formula, symmetry, theory, remark, result
hexagonal BaPdO3, P6_3cm, r2SCAN meta-GGA, -, molar heat capacity at constant volume at 50 K 23.0 J/(mol K); molar heat capacity at constant volume at 100 K 45.5 J/(mol K); molar heat capacity at constant volume at 200 K 80.0 J/(mol K); molar heat capacity at constant volume at 298 K 98.5 J/(mol K); molar heat capacity at constant volume at 600 K 117.0 J/(mol K); molar heat capacity at constant volume at 1000 K 122.0 J/(mol K)
orthorhombic IrCoNi2Al4, Pmm2, PBEsol+DMFT, -, electronic specific-heat coefficient γ 10.048 mJ/(mol K²)
tetragonal HfTi2AlC, P4/mmm, r2SCAN meta-GGA, -, convex hull distance ΔE_hull 51 meV/atom; cohesive energy 6.01 eV atom⁻¹; DOS at the Fermi level 0.68 per eV per atom; bare Sommerfeld coefficient 8.00 mJ/(mol K²); ρ_calc 6.70 g/cc; formation energy E_f calculated with spin–orbit coupling (SOC) -0.623 eV atom⁻¹
A15 Cr3Si, -, PBEsol+DMFT, -, electronic specific-heat coefficient γ 7.700 mJ/(mol K²)
orthorhombic Ba2RhIrIn4, Amm2, r2SCAN meta-GGA, -, convex hull distance ΔE_hull 19 meV/atom; cohesive energy 3.83 eV atom⁻¹; DOS at the Fermi level 0.45 per eV per atom; bare Sommerfeld coefficient 8.48 mJ/(mol K²); ρ_calc 8.13 g/cc; formation energy E_f calculated with spin–orbit coupling (SOC) -0.543 eV atom⁻¹
tetragonal MoCoGa, I4mm, r2SCAN meta-GGA, -, convex hull distance ΔE_hull 103 meV/atom; cohesive energy 4.46 eV atom⁻¹; DOS at the Fermi level 0.45 per eV per atom; bare Sommerfeld coefficient 3.15 mJ/(mol K²); ρ_calc 9.46 g/cc
Ti2Pt3Si4, Cmce, r2SCAN meta-GGA, -, convex hull distance ΔE_hull 149 meV/atom; cohesive energy 5.73 eV atom⁻¹; DOS at the Fermi level 0.44 per eV per atom; bare Sommerfeld coefficient 9.36 mJ/(mol K²); ρ_calc 9.90 g/cc; formation energy E_f calculated with spin–orbit coupling (SOC) -0.708 eV atom⁻¹
amorphous Sb23Ge14Se63, -, r2SCAN+rVV10, a learned potential made the glass, S_vib at T = 300 K 5.14 k_B per atom; zero-point energy 25.0 meV/atom